Within DFT-r2SCAN, Y2Ir2Al (Immm, no. 71) is found to have a mean imaginary dielectric constant ε₂ due to interband transitions at wavelengths of 800 to 2500 nm of 32.
Within a dielectric-dependent hybrid+SOC, the SrTiO3/PbSnO3 heterojunction, strained to BaTiO3 (001) (remark: this method failed a lab check: barrier for electrons) is found to have a conduction band offset ΔE_c (positive if lower in SrTiO3) of 0.00626 eV.
Within DFT-r2SCAN, Hf4GeN2 (Cmcm, no. 63) is found to have an imaginary dielectric function ε_2 (interband only) at 3 eV of 11 and an imaginary dielectric function ε_2 (interband only) at 5 eV of 7.9.
LiCrSnCl6 (P-31c, no. 163) was studied in r2SCAN+U, where its Bader partial charge averaged over Li sites equals 0.91 e, its Bader partial charge averaged over Cr sites equals 1.67 e, its Bader partial charge averaged over Sn sites equals 1.41 e and its Bader partial charge averaged over Cl sites equals -0.67 e.
Within TASK, In2AsN (P4/mmm) (at 6 GPa) is found to have a mean density of states in a window of roughly ±0.2 eV centred on E_F of 0.334 states/eV per atom and a ⟨v_F⟩ of 5.257 10⁵ m/s.
Sr2Ag2TeSeF2 (P4mm) was studied in DFT-r2SCAN, where its maximum Pockels coefficient r_max equals 0.76 pm/V, its maximum electro-optic figure of merit n³r equals 10.6 pm/V and its maximum n³r/ε with ε along the applied field equals 0.82 pm/V.
Hf3Cu4Ge2 (P-62m, no. 189) was studied in DFT-r2SCAN, where its colour parameter L* equals 76, its CIELAB a* (+ red, − green) equals 0.00, its b* equals -1 and its CIELAB chroma C* equals 1.
Within linear response in r2SCAN, Ti6O (P-31c) is found to have a λ_ep of 0.48.
Within DFT-r2SCAN, Y3Sc2Al3O12 garnet is found to have a mean on-site force constant Φ_ii of Y of 213 N/m, a mean on-site force constant Φ_ii of Sc of 291 N/m, a mean on-site force constant Φ_ii of Al of 432 N/m and a mean on-site force constant Φ_ii of O of 229 N/m.
Within r2SCAN+rVV10 with HSE06 band edges, a native As interstitial in CuAu-ordered InAlAs2 (growth conditions giving the lowest defect formation energy) is found to have a charge-state +3 formation energy (E_F at the VB maximum) of 2.38 eV, a charge-state +2 formation energy (E_F at the VB maximum) of 2.47 eV, a charge-state +1 formation energy (E_F at the VB maximum) of 2.34 eV, a charge-state 0 formation energy (E_F at the VB maximum) of 3.08 eV and a charge-state -1 formation energy (E_F at the VB maximum) of 3.99 eV.
TaF4 (I4/mmm, no. 139) ((001) biaxial strain, ε_∥ = -3%, ε_⊥ = 0) was studied in DFT (LDA), where its lowest q = 0 optical phonon frequency ν_opt (minus sign if imaginary) equals 133.2 cm-1.
Within DFT-r2SCAN, SrNb2Ir2 (I4/mmm, no. 139) is found to have a density of states at the Fermi energy including spin-orbit interaction of 0.54 per eV per atom.
Within DFT-PBEsol, BaPb5 (P6/mmm, no. 191) is found to have a B_0 of 38 GPa.
Within DFT-r2SCAN, CaPt5Sn2 (Immm, no. 71) is found to have a formation enthalpy of -0.56 eV/atom.
the post-perovskite CaPtO3(110)/fluorite CaF2(110) heterojunction was studied in r2SCAN+rVV10 with HSE06 band edges, where its valence band offset ΔE_v (positive if lower in CaF2) equals 3.52 eV and its conduction band offset ΔE_c (positive if lower in CaF2) equals -2.86 eV.
Fe13Co3 (Amm2, no. 38) was studied in DFT-r2SCAN, where its mean Fe Bader volume equals 11.5 Å^3 and its mean Co Bader volume equals 11.8 Å^3.